{"compound": "tetragonal U2Ni3CuSi4", "space_group": "P-4m2, No. 115", "method": "r2SCAN", "energy above the convex hull [meV atom⁻¹]": 1, "cohesive energy [eV atom⁻¹]": 5.38, "DOS at the Fermi level [per eV per atom]": 0.59, "γ_band [mJ/(mol K²)]": 13.9, "volumetric mass density [g/cm3]": 9.13, "heat of formation with spin-orbit effects included [eV atom⁻¹]": -0.639}
{"compound": "trigonal TaTiMoS6", "space_group": "P3m1, No. 156", "method": "PBEsol+DMFT", "coefficient of the T-linear term in the electronic heat capacity [mJ/(mol K²)]": 5.877}
{"compound": "monoclinic Ca6Cu2Si7", "space_group": "C2/m, No. 12", "method": "r2SCAN", "energy above the convex hull [meV atom⁻¹]": 99, "cohesive energy [eV atom⁻¹]": 4.00, "DOS at the Fermi level [per eV per atom]": 0.29, "γ_band [mJ/(mol K²)]": 10.3, "volumetric mass density [g/cm3]": 2.98}
{"compound": "monoclinic Sr3Rh2Ga4", "space_group": "C2/m, No. 12", "method": "r2SCAN", "energy above the convex hull [meV atom⁻¹]": 70, "cohesive energy [eV atom⁻¹]": 3.67, "DOS at the Fermi level [per eV per atom]": 0.56, "γ_band [mJ/(mol K²)]": 11.79, "volumetric mass density [g/cm3]": 5.82}